Simulation summary

Compound	Space group	Case	Theory	Remark	Result
HgAlTeBr	P3m1	-	r2SCAN+rVV10	-	energy above hull (E_hull) 84 meV/atom; cohesive energy of the solid 2.69 eV atom⁻¹; theoretical density 5.39 g/cm³; formation enthalpy with spin-orbit coupling -0.540 eV atom⁻¹
scheelite-type lutetium orthovanadate	I41/a	interstitial oxygen	r2SCAN with HSE06 band edges	-	(2+/+) thermodynamic transition level above the valence band edge 0.61 eV; (2+/+) thermodynamic transition level below the conduction band edge 3.56 eV; (+/0) thermodynamic transition level above the valence band edge 1.16 eV; (+/0) thermodynamic transition level below the conduction band edge 3.02 eV; (0/2−) thermodynamic transition level above the valence band edge 2.77 eV; (0/2−) thermodynamic transition level below the conduction band edge 1.40 eV
triclinic O12 S3 V1	P-1	-	r2SCAN+rVV10 shifted to the HSE06 gap	-	theoretical absorption onset relative to the band gap 0.01 eV; lowest photon energy with direct absorption coefficient α_dir ≥ 10 μm⁻¹ 0.86 eV; direct absorption coefficient at 589 nm 0.33 per μm; limiting efficiency of a 0.5-micrometre-thick solar cell based on the direct absorption spectrum 22.7 %
hexagonal Cu1 La3 Se7 Si1	P63	copper on the lanthanum site	DFT-HSE06	further charges may be stable	(0/−) thermodynamic transition level above the valence band edge 0.21 eV; (0/−) thermodynamic transition level below the conduction band edge 2.07 eV; (−/2−) thermodynamic transition level above the valence band edge 0.77 eV; (−/2−) thermodynamic transition level below the conduction band edge 1.51 eV